Simulation summary

According to PBEsol, Cs2Ag4Cl4IBr (Pm, monoclinic) has a conventional cell volume of 372.5 Å³ and a number of formula units Z of 1. According to r2SCAN+rVV10, C22H27Cl2NPb (C2, monoclinic) has a unit cell volume (Z = 2) of 1060 Å³. According to HSE06, C15 PuNi2 (Fd-3m, cubic) (remark: doubtful) has a volume of the conventional unit cell of 370.6 Å³ and a number of atoms in the cell of 24. At the vdW-DF level, Ru3IrNi2 (P3m1, trigonal) shows a unit-cell volume (Z = 1) of 81.92 Å³ and a volume per atom of 13.65 Å³. At the MACE-MPA-0 (machine-learned potential) level, Ni3Mn3Ga2 (Pmmm, orthorhombic) (remark: not the ground state; doubtful: it relaxed to a cell whose proportions differ from the given one's by over 8%) shows a unit cell volume of 101.2 Å³ and a number of atoms in the cell of 8. According to PET-OMat-S (machine-learned potential), BeCuAgGeSe4 (I-4, tetragonal) has a cell volume (Z = 2) of 356.9 Å³. At the PET-MAD-S 1.6+D3(BJ) (machine-learned potential) level, CsTlCu2Cl4 (I222, orthorhombic) shows a conventional cell volume (Z = 2) of 464.3 Å³. At the r2SCAN level, Mn3Ir (P63/mmc, hexagonal) shows a unit cell volume of 113.0 Å³ and a number of formula units Z of 2. According to HSE06, o-LuFeO3 has a unit-cell volume (20 atoms) of 219.0 Å³ and a volume per atom of 10.95 Å³. At the r2SCAN0 level, beryllium sulfate (I-4, tetragonal) shows a cell volume V of 138.8 Å³ and a number of formula units Z of 2. At the PBEsol level, lithium metasilicate (Cmc21, orthorhombic) shows a volume of the conventional unit cell (Z = 4) of 239.0 Å³ and a volume per atom of 9.959 Å³. At the r2SCAN+U level, HgNi3O2(TeO3)2 (R-3m, rhombohedral) shows a volume of the unit cell (hexagonal axes, Z = 3) of 560.7 Å³.